Computed values

Compound; Symmetry; System; measured; Method; Result
zinc-blende MgSe; F-43m; +1% biaxial strain in the (110) plane; unstrained MgSe (zincblende, F-43m): band gap = 4.0 eV; DD-r2SCANH; calculated bandgap 4.3 eV
Sb8Se3; R-3m; -; -; r2SCAN+rVV10; formation energy from the elements -0.1 eV per atom